Q: What does r2SCAN give for Re3OsIrAl5 [P4mm]?
A: The cell volume V is 278.6 Å³ and the number of atoms in the cell is 20.

Q: What does PBEsol give for Sb2Hf2O7 [Fd-3m]?
A: The unit-cell volume (Z = 8) is 1169 Å³.

Task: estimate the PET-OMAD-S (machine-learned potential) result for Mg5Y [Cmmm].
Answer: unit cell volume 286.6 Å³ and number of atoms in the cell 12

Q: What does PBE give for U3IrPt2Sn3 [P-62m]?
A: The cell volume is 197.6 Å³ and the number of formula units Z is 1.

Q: What does r2SCAN+rVV10 give for Bi23MoAs8Te24 [Cm]?
A: The unit cell volume (112 atoms) is 3730 Å³.

Q: What does PBE give for tin antimonide [P-6m2]?
A: The unit cell volume is 55.20 Å³, the number of atoms in the cell is 2 and the volume per atom is 27.60 Å³.

Task: estimate the r2SCAN result for Sr2PCl [C2/m].
Answer: unit cell volume (24 atoms) 715.0 Å³

Task: estimate the r2SCAN result for ScMnPd2 [P4/mmm].
Answer: unit cell volume 64.44 Å³ and number of formula units Z 1

Task: estimate the r2SCAN result for Sc8Ti10N21 [C2/m].
Answer: conventional cell volume 861.9 Å³ and number of atoms in the cell 78

Task: estimate the HSE06 result for magnesium scandium selenide spinel.
Answer: unit-cell volume 1395 Å³, number of formula units Z 8 and volume per atom 24.91 Å³

Q: What does HSE06 give for ordered ZrGeTe0.5Se0.5 [P4mm]?
A: The volume of the unit cell (6 atoms) is 123.0 Å³ and the volume per atom is 20.50 Å³.

Task: estimate the r2SCAN+U result for MnTi3O6 [P1].
Answer: volume of the conventional unit cell 108.5 Å³, number of formula units Z 1 and volume per atom 10.85 Å³

Q: What does MACE-MPA-0 (machine-learned potential) give for Ru2Al3 [P-3m1]?
A: The unit-cell volume (5 atoms) is 78.49 Å³.

Q: What does PBE give for Sm6V2Ga [Immm]?
A: The conventional cell volume is 985.7 Å³ and the number of formula units Z is 4.

Q: What does LDA give for ordered ZrGe0.5Si1.5N4 [C2/m]?
A: The cell volume V is 288.3 Å³, the number of atoms in the cell is 28 and the volume per atom is 10.30 Å³.

Q: What does vdW-DF3-opt1 give for RbPbSbBr2Cl4 [C2]?
A: The cell volume is 628.3 Å³ and the number of atoms in the cell is 18.

Task: estimate the PBEsol result for In2AlN2As [Imm2].
Answer: volume of the conventional unit cell 205.8 Å³ and number of atoms in the cell 12

Task: estimate the PET-MAD-S 1.6 (machine-learned potential) result for IrPd3 [I4/mmm].
Answer: volume of the conventional unit cell 116.9 Å³, number of atoms in the cell 8 and volume per atom 14.61 Å³

Task: estimate the r2SCAN-L result for Hf2MnRh [P4/mmm].
Answer: volume of the unit cell (4 atoms) 65.55 Å³ and volume per atom 16.39 Å³

Task: estimate the r2SCAN result for Y4AuAsSe2 [Imma].
Answer: unit-cell volume 794.2 Å³ and number of atoms in the cell 32

Task: estimate the PBEsol result for In2PSb [P3m1].
Answer: unit cell volume 476.9 Å³ and number of formula units Z 4

Q: What does r2SCAN+rVV10 give for beta-HgS [F-43m]?
A: The cell volume V is 204.9 Å³ and the number of formula units Z is 4.

Task: estimate the LDA result for Cu2SiS3 [Imm2].
Answer: cell volume V 200.2 Å³ and number of atoms in the cell 12

Q: What does r2SCAN give for Ca3Cu2Hg2P4 [P-3m1]?
A: The cell volume V (11 atoms) is 223.6 Å³ and the volume per atom is 20.32 Å³.

Task: estimate the PBEsol result for AlGaP2Te4Se4 [P1].
Answer: volume of the conventional unit cell 338.9 Å³ and number of formula units Z 1

Task: estimate the r2SCAN result for Y2Cr2C3 [C2/m].
Answer: volume of the conventional unit cell (14 atoms) 187.3 Å³

Q: What does PBEsol give for rock-salt scandium nitride [Fm-3m]?
A: The unit cell volume (Z = 4) is 89.41 Å³.

Task: estimate the MACE-MPA-0 (machine-learned potential) result for EuPtAlZn2 [Imm2].
Answer: cell volume 197.2 Å³ and number of atoms in the cell 10

Task: estimate the LDA result for MgZnSSe [P3m1].
Answer: unit cell volume 88.98 Å³, number of formula units Z 1 and volume per atom 22.25 Å³

Task: estimate the PBE+U result for InCr3Ga2O9 [Cmcm].
Answer: cell volume V (Z = 4) 675.0 Å³

Task: estimate the PBEsol result for Rb2CaCl2I2 [I4/mmm].
Answer: cell volume V 518.7 Å³, number of formula units Z 2 and volume per atom 37.05 Å³

Q: What does r2SCAN+rVV10 give for LiPt2AlO6 [R3]?
A: The volume of the conventional unit cell (hexagonal axes, 30 atoms) is 298.2 Å³ and the volume per atom is 9.940 Å³.